| Compound | Space group | Case | Functional | Remark | Result |
|---|---|---|---|---|---|
| Ni5AgIn9 | No. 157 | +2% biaxial strain parallel to (0001) | r2SCAN meta-GGA | doubtful | strain-induced change in total energy 8.632 meV per atom |
| Na2HfF6 | Immm | - | GGA-PBEsol | - | ΔEf -3.3 eV per atom |
| Zr2Fe3Si | P63/mmc | - | r2SCAN meta-GGA | - | mean Bader atomic volume of zirconium 14.0 Å3; mean Bader atomic volume of iron 14.3 Å3; mean Bader atomic volume of silicon 17.0 Å3 |
| Sc4Pt2Ga | No. 166 | - | r2SCAN meta-GGA | - | compression modulus 108 GPa |
| AlN/Ga0.125Al0.875N heterojunction on GaN(0001) | - | - | HSE06 + spin-orbit coupling | - | conduction band offset ΔEc (positive if lower in the first layer) -0.273 eV; calculated band gap of the first layer 5.080 eV; calculated band gap of the second layer 4.799 eV |
| RbLiPaSe3 | No. 63 | - | r2SCAN+rVV10 | - | me* 7.20 m_0 |
| NiCuAuSe | No. 71 | - | r2SCAN+rVV10 | - | D_calc 10.71 g/cm3; signed distance to the hull of all other phases (positive above) 97 meV per atom; cohesive energy Ec 4.00 eV per atom; DOS at EF 0.26 per eV per atom |
| YAg2Ga2 | I4/mmm | - | r2SCAN meta-GGA | - | interband contribution to ε2 at 0.5 eV 44; interband contribution to ε2 at 0.75 eV 30; interband contribution to ε2 at 1 eV 30; interband contribution to ε2 at 1.25 eV 14; interband contribution to ε2 at 1.5 eV 12; interband contribution to ε2 at 2 eV 8.4 |
| PtSi/Si(100) metal-semiconductor junction, with H segregation | - | - | r2SCAN with HSE06 band edges | this method failed its lab check | ΦBn 0.77 eV; ΦBp 0.35 eV |
| IrSbS | Pca21 | at 600 K | r2SCAN meta-GGA | - | grain-interior phonon thermal conductivity parallel to a at 100 nm grain size 6.0 W m-1 K-1; phonon thermal conductivity in the b direction inside one 100 nm grain 5.2 W m-1 K-1; intragranular κ_lat along the c axis (grain size 100 nm) 6.6 W m-1 K-1 |
| Ba2Ca3Sb4 | No. 14 | - | r2SCAN+rVV10 | - | mean Bader atomic volume of barium 30.4 Å3; mean Bader atomic volume of calcium 15.6 Å3; mean Bader atomic volume of antimony 49.1 Å3 |
| Cr2AlN | P63/mmc | - | r2SCAN meta-GGA | - | ΔEf -0.4 eV per atom |
| Tb2Sn2O7 | No. 227 | - | r2SCAN meta-GGA | - | static εr 18 |
| TaNbCo | No. 69 | - | GGA-PBEsol | - | rigidity modulus 78 GPa; modulus of elasticity 210 GPa |
| Ga2HfCl6 | No. 162 | - | r2SCAN+rVV10 | - | calculated minimum direct energy gap 3.14 eV; calculated fundamental gap including spin–orbit effects 3.06 eV |
| Li4MoO5 | P-1 | - | r2SCAN meta-GGA | - | Li root mean square displacement (1D RMSD) at 298 K 0.123 Å; Mo root mean square displacement (1D RMSD) at 298 K 0.069 Å; O root mean square displacement (1D RMSD) at 298 K 0.081 Å |
| La2CuAl | No. 44 | - | r2SCAN meta-GGA | - | ρλ product along the least favorable axis 18.4 ×10⁻¹⁶ Ω m² |
| HfZrSbAs | No. 187 | (11-20)-oriented surface, 7.7 Å thick | r2SCAN meta-GGA | - | average nearest-neighbor distance ⟨dNN⟩ 2.670 Å; separation of the film's two opposite outermost atomic planes 6.391 Å; minimum nearest-neighbour distance 2.561 Å |
| Bi6TaO12 | No. 148 | - | r2SCAN meta-GGA | - | N(EF) including spin-orbit coupling 0.48 per eV per atom |
| Ca2Rh3Ir3B4 | No. 10 | - | r2SCAN meta-GGA | - | ρλ product along the least favorable axis 24.9 ×10⁻¹⁶ Ω m² |
| C22H18Br2N2O8 | No. 12 | - | r2SCAN+rVV10 shifted to the HSE06 gap | - | refractive index at 27° from [001] at a wavelength of 589 nm 1.53; real part of the refractive index for E ∥ b at 589 nm 1.93; n(589 nm) at 29° from the a axis 2.03 |
| Y2Ni7 | No. 166 | - | r2SCAN meta-GGA | - | D_calc 7.86 g/cm3; signed distance to the hull of all other phases (positive above) -2 meV per atom; cohesive energy Ec 4.87 eV per atom; DOS at EF 0.76 per eV per atom |
| Na3VO3Se | No. 161 | - | r2SCAN meta-GGA | - | V quadrupolar coupling magnitude 8.22 MHz; highest-frequency V NQR line 1.76 MHz; electric field gradient Vzz at O -1.61 ×10²¹ V/m²; electric field gradient asymmetry η at the oxygen nucleus 0.96; O quadrupolar coupling magnitude 0.997 MHz; highest-frequency O NQR line 0.266 MHz |
| Zr2ZnGa2 | No. 12 | - | r2SCAN meta-GGA | - | Zr 4d PDOS at EF (states/eV/Zr atom) 1.30; Zn 3d PDOS at EF (states/eV/Zn atom) 0.030; Ga 4s PDOS at EF (states/eV/Ga atom) 0.012; Ga 4p PDOS at EF (states/eV/Ga atom) 0.20 |